Calculated properties

With r2SCAN with HSE06's shift, we obtain for glassy B<sub>2</sub>O<sub>3</sub>–SiO<sub>2</sub> (48.1 mol% B<sub>2</sub>O<sub>3</sub>, 51.9 mol% SiO<sub>2</sub>) (remark: a learned potential made the glass) a calculated Tauc gap of 8.250 eV and a refractive index at 633 nm of 1.451.

Calculations on glassy Ge<sub>20</sub>Sb<sub>5</sub>Te<sub>25</sub>S<sub>50</sub> (at.%) with r2SCAN with HSE06's shift (remark: a learned potential made the glass; this method failed a lab check: Tauc gap, between like materials) yield a calculated Tauc gap of 1.33 eV.

Calculations on glassy Ge<sub>27</sub>Se<sub>14</sub>S<sub>59</sub> (at.%) with r2SCAN with HSE06's shift (remark: a learned potential made the glass; this method failed a lab check: Tauc gap, between like materials) yield a calculated Tauc gap of 2.168 eV.